[HSE] RhAsO4 [I41md], (101) surface, ending in half a plane of As over O, from the bulk band edges: surface electron affinity = 6.13 eV
[r²SCAN] ordered Cd₀.₅Zn₀.₅O [I4̄2d, #122]: mh* (ab plane) = 1.6 m₀, c-axis hole mass mh,c = 1.5 m₀